First-principles data

* Ce3Ga [Pm-3m]: PET-OMat-S (machine-learned potential) unit cell volume 100.8 Å³, number of formula units Z 1
* HZO [I4_1/a]: DFT-LDA unit cell volume 256.5 Å³, number of atoms in the cell 24, volume per atom 10.69 Å³
* Nb4Au [Fmmm]: r2SCAN meta-GGA cell volume (Z = 4) 354.8 Å³
* BaIn2Sn3 [P6/mmm]: r2SCAN meta-GGA cell volume V (6 atoms) 188.6 Å³
* TiNiCu [I4mm]: vdW-DF2 unit-cell volume 82.78 Å³, number of formula units Z 2, volume per atom 13.80 Å³
* WMoS2Se2 [P2/m]: r²SCAN+D3(BJ) cell volume 230.3 Å³, number of formula units Z 2, volume per atom 19.19 Å³
* Mg3ZnO4 [Pm-3m]: DFT (PBEsol) unit-cell volume 75.58 Å³, number of atoms in the cell 8, volume per atom 9.448 Å³
* InAl2N3 [Cmc2_1]: r2SCAN meta-GGA unit cell volume (24 atoms) 284.7 Å³